Simulation summary

| crystal | space group | functional | result |
|---|---|---|---|
| MgCu2O4 | I41/a | r2SCAN | electron Fröhlich parameter αe 1.28; binding energy of the electron polaron 50 meV; polaron effective mass m*p (electron) 2.6 m_e; Fröhlich α (holes) 1.62; E_bind of the hole polaron 66 meV; m_pol (holes) 4.6 m_e |
| Na2Si2S5 | Cmcm | r2SCAN | electron Fröhlich parameter αe 4.33; binding energy of the electron polaron 106 meV; mean LO phonon frequency ωLO 23 meV |
| SrZnSe2O8 | R-3 | r2SCAN | electron Fröhlich parameter αe 3.15; binding energy of the electron polaron 126 meV; polaron effective mass m*p (electron) 0.92 m_e; mean LO phonon frequency ωLO 38 meV |
| CuAuSeS3 | P21/m | r2SCAN | electron Fröhlich parameter αe 0.161; binding energy of the electron polaron 3.1 meV; polaron effective mass m*p (electron) 0.86 m_e; Fröhlich α (holes) 0.169; E_bind of the hole polaron 3.3 meV; m_pol (holes) 1.2 m_e |
| BaSiTeO6 | P312 | r2SCAN | electron Fröhlich parameter αe 2.67; binding energy of the electron polaron 152 meV; polaron effective mass m*p (electron) 0.98 m_e; mean LO phonon frequency ωLO 55 meV |
| CsAlN4H8 | P4/n | r2SCAN+rVV10 and r2SCAN | electron Fröhlich parameter αe 3.15; binding energy of the electron polaron 117 meV; polaron effective mass m*p (electron) 0.79 m_e; Fröhlich α (holes) 14.0; mean LO phonon frequency ωLO 36 meV |
| ordered AgIn0.5Ga0.5TeSe | C2 | r2SCAN+rVV10 and r2SCAN | electron Fröhlich parameter αe 0.189; binding energy of the electron polaron 4.1 meV; polaron effective mass m*p (electron) 0.079 m_e; Fröhlich α (holes) 0.480; E_bind of the hole polaron 10 meV; mean LO phonon frequency ωLO 22 meV |
| NH4CsF2 | Pnma | r2SCAN | electron Fröhlich parameter αe 4.78; binding energy of the electron polaron 213 meV; polaron effective mass m*p (electron) 1.8 m_e; mean LO phonon frequency ωLO 42 meV |
| MgCaS2 | R-3m | r2SCAN | electron Fröhlich parameter αe 1.56; binding energy of the electron polaron 74 meV; polaron effective mass m*p (electron) 0.63 m_e; Fröhlich α (holes) 1.90; E_bind of the hole polaron 91 meV; m_pol (holes) 1.0 m_e |
| ordered Sn0.5Ge0.25Si0.25 | I-42d | r2SCAN | electron Fröhlich parameter αe 0.003; binding energy of the electron polaron 0.10 meV; Fröhlich α (holes) 0.011; E_bind of the hole polaron 0.36 meV; m_pol (holes) 0.25 m_e |
| ordered PtSe0.25S0.75 | P-4m2 | r2SCAN | electron Fröhlich parameter αe 0.211; binding energy of the electron polaron 3.1 meV; polaron effective mass m*p (electron) 1.0 m_e; Fröhlich α (holes) 0.210; E_bind of the hole polaron 3.1 meV |
| BaSr2MoN4 | Pmn21 | r2SCAN | electron Fröhlich parameter αe 2.02; binding energy of the electron polaron 102 meV; polaron effective mass m*p (electron) 1.5 m_e; Fröhlich α (holes) 3.35; E_bind of the hole polaron 173 meV; m_pol (holes) 6.4 m_e |
| CaBi2O7B2 | Pnma | r2SCAN+rVV10 and r2SCAN | electron Fröhlich parameter αe 2.53; binding energy of the electron polaron 128 meV; polaron effective mass m*p (electron) 1.0 m_e; Fröhlich α (holes) 2.93; E_bind of the hole polaron 150 meV; m_pol (holes) 1.6 m_e |
| RhSr2F7 | P21/c | r2SCAN | electron Fröhlich parameter αe 14.0; mean LO phonon frequency ωLO 35 meV |
| La2SF4 | R-3m | r2SCAN | electron Fröhlich parameter αe 4.79; binding energy of the electron polaron 233 meV; polaron effective mass m*p (electron) 6.7 m_e; Fröhlich α (holes) 5.12; E_bind of the hole polaron 251 meV; mean LO phonon frequency ωLO 45 meV |
| Bi4Ni4ZrHf2 | I-42m | r2SCAN | electron Fröhlich parameter αe 0.167; binding energy of the electron polaron 4.7 meV; polaron effective mass m*p (electron) 0.84 m_e; Fröhlich α (holes) 0.153; E_bind of the hole polaron 4.3 meV; m_pol (holes) 0.60 m_e |
| BiCa2Ba2SbS | I4mm | r2SCAN+rVV10 and r2SCAN | electron Fröhlich parameter αe 1.05; binding energy of the electron polaron 18 meV; polaron effective mass m*p (electron) 0.29 m_e; mean LO phonon frequency ωLO 17 meV |
| AlBS3 | Cmc21 | r2SCAN+rVV10 and r2SCAN | electron Fröhlich parameter αe 0.749; binding energy of the electron polaron 45 meV; polaron effective mass m*p (electron) 0.56 m_e; Fröhlich α (holes) 1.25; E_bind of the hole polaron 75 meV; mean LO phonon frequency ωLO 59 meV |
| Ga2CaTe4 | Cccm | r2SCAN+rVV10 and r2SCAN | electron Fröhlich parameter αe 0.521; binding energy of the electron polaron 12 meV; polaron effective mass m*p (electron) 0.25 m_e; Fröhlich α (holes) 0.756; E_bind of the hole polaron 17 meV; m_pol (holes) 0.55 m_e |
| BiLuO4 | P2/c | r2SCAN | electron Fröhlich parameter αe 1.51; binding energy of the electron polaron 62 meV; polaron effective mass m*p (electron) 0.40 m_e; mean LO phonon frequency ωLO 40 meV |
| In2HfF6 | P-3m1 | r2SCAN+rVV10 and r2SCAN | electron Fröhlich parameter αe 4.26; binding energy of the electron polaron 147 meV; polaron effective mass m*p (electron) 1.6 m_e; Fröhlich α (holes) 10.9; mean LO phonon frequency ωLO 32 meV |
| MgZnO2 | I-42d | r2SCAN | electron Fröhlich parameter αe 1.10; binding energy of the electron polaron 86 meV; polaron effective mass m*p (electron) 0.38 m_e; Fröhlich α (holes) 3.52; E_bind of the hole polaron 285 meV |
| Cu2CdSiS4 | I-42m | r2SCAN | electron Fröhlich parameter αe 0.423; binding energy of the electron polaron 14 meV; polaron effective mass m*p (electron) 0.23 m_e; Fröhlich α (holes) 0.890; E_bind of the hole polaron 29 meV; m_pol (holes) 1.1 m_e |
| RhTe6I3 | R-3c | r2SCAN+rVV10 and r2SCAN | electron Fröhlich parameter αe 0.604; binding energy of the electron polaron 8.8 meV; polaron effective mass m*p (electron) 0.29 m_e; mean LO phonon frequency ωLO 14 meV |